According to r2SCAN, FORu (No. 92) has an absorption of a small sphere in water (400 to 700 nm) of 23 μm²/μm³ and an absorption of a small sphere in water (700 to 1350 nm) of 11 μm²/μm³.
At the r2SCAN level, AuGa2Ir2 (No. 127) shows an absorption of a small sphere in water (400 to 700 nm) of 17 μm²/μm³ and an absorption of a small sphere in water (700 to 1350 nm) of 6.2 μm²/μm³.
According to r2SCAN, Ca2Ga4Ir3Ni (No. 115) has an absorption of a small sphere in water (400 to 700 nm) of 18 μm²/μm³ and an absorption of a small sphere in water (700 to 1350 nm) of 4.5 μm²/μm³.
At the r2SCAN level, Th2CoC (Cmcm) shows an absorption of a small sphere in water (400 to 700 nm) of 15 μm²/μm³ and an absorption of a small sphere in water (700 to 1350 nm) of 4.3 μm²/μm³.
At the r2SCAN level, Mg2PtZn (No. 63) shows an absorption of a small sphere in water (400 to 700 nm) of 19 μm²/μm³ and an absorption of a small sphere in water (700 to 1350 nm) of 4.7 μm²/μm³.
According to r2SCAN, Au4Sb3Sn (No. 44) has an absorption of a small sphere in water (400 to 700 nm) of 16 μm²/μm³ and an absorption of a small sphere in water (700 to 1350 nm) of 3.1 μm²/μm³.
At the r2SCAN level, CaSi (No. 63) shows an absorption of a small sphere in water (400 to 700 nm) of 9.9 μm²/μm³ and an absorption of a small sphere in water (700 to 1350 nm) of 7.3 μm²/μm³.
According to r2SCAN, P2Pd8S (No. 12) has an absorption of a small sphere in water (400 to 700 nm) of 18 μm²/μm³ and an absorption of a small sphere in water (700 to 1350 nm) of 6.0 μm²/μm³.